Simulation summary

## NiIrSbO$_6$ in P4$_2$nm, tetragonal
r2SCAN+U and HSE06 results
piezoelectric stress coefficient e$_{33}$ maximized over crystal orientation: 0.14 C/m²
maximum longitudinal piezoelectric strain constant: 0.6 pC/N
maximum shear piezoelectric response d$_{shear}$: 1.4 pC/N
hydrostatic d coefficient magnitude: 0.0 pC/N
maximum longitudinal piezoelectric voltage coefficient: 4.3 mV m/N
largest electromechanical coupling k_t²: 0.0 %

## Zn3Al2SeS5 in R3
r²SCAN results
piezoelectric stress coefficient e$_{33}$ maximized over crystal orientation: 0.15 C/m²
maximum longitudinal piezoelectric strain constant: 2.2 pC/N
maximum shear piezoelectric response d$_{shear}$: 4.9 pC/N
hydrostatic d coefficient magnitude: 0.6 pC/N
maximum longitudinal piezoelectric voltage coefficient: 30.5 mV m/N
largest electromechanical coupling k_t²: 0.3 %

## BaS3O9 in P21
r²SCAN results
piezoelectric stress coefficient e$_{33}$ maximized over crystal orientation: 0.13 C/m²
maximum longitudinal piezoelectric strain constant: 5.8 pC/N
maximum shear piezoelectric response d$_{shear}$: 12.9 pC/N
hydrostatic d coefficient magnitude: 3.0 pC/N
maximum longitudinal piezoelectric voltage coefficient: 114 mV m/N
largest electromechanical coupling k_t²: 0.9 %

## K$_3$BiS$_3$ in P2$_1$3, cubic
r2SCAN+rVV10 and r2SCAN results
piezoelectric stress coefficient e$_{33}$ maximized over crystal orientation: 0.05 C/m²
maximum longitudinal piezoelectric strain constant: 2.3 pC/N
maximum shear piezoelectric response d$_{shear}$: 4.0 pC/N
hydrostatic d coefficient magnitude: 0.0 pC/N
maximum longitudinal piezoelectric voltage coefficient: 33.4 mV m/N
largest electromechanical coupling k_t²: 0.1 %

## Lu$_2$(CN$_2$)$_3$ in R32, rhombohedral
r²SCAN results
piezoelectric stress coefficient e$_{33}$ maximized over crystal orientation: 0.03 C/m²
maximum longitudinal piezoelectric strain constant: 1.0 pC/N
maximum shear piezoelectric response d$_{shear}$: 2.3 pC/N
hydrostatic d coefficient magnitude: 0.0 pC/N
maximum longitudinal piezoelectric voltage coefficient: 23.0 mV m/N
largest electromechanical coupling k_t²: 0.0 %

## RuAsP in Pmn21
r²SCAN results
piezoelectric stress coefficient e$_{33}$ maximized over crystal orientation: 0.07 C/m²
maximum longitudinal piezoelectric strain constant: 0.4 pC/N
maximum shear piezoelectric response d$_{shear}$: 0.8 pC/N
hydrostatic d coefficient magnitude: 0.5 pC/N
maximum longitudinal piezoelectric voltage coefficient: 1.6 mV m/N
largest electromechanical coupling k_t²: 0.0 %

## Ba$_2$TeO$_5$ in C2, monoclinic
r²SCAN results
piezoelectric stress coefficient e$_{33}$ maximized over crystal orientation: 0.42 C/m²
hydrostatic d coefficient magnitude: 11.1 pC/N
maximum longitudinal piezoelectric voltage coefficient: 400 mV m/N
largest electromechanical coupling k_t²: 3.9 %
largest thickness-shear coupling k²: 13.1 %
maximum effective transverse piezoelectric stress constant of a clamped thin film: 0.65 C/m²

## Ag$_2$CdSiS$_4$ in I$\bar{4}$2m, tetragonal
r²SCAN results
piezoelectric stress coefficient e$_{33}$ maximized over crystal orientation: 0.36 C/m²
maximum longitudinal piezoelectric strain constant: 8.6 pC/N
maximum shear piezoelectric response d$_{shear}$: 17.1 pC/N
hydrostatic d coefficient magnitude: 0.0 pC/N
maximum longitudinal piezoelectric voltage coefficient: 103 mV m/N
largest electromechanical coupling k_t²: 1.7 %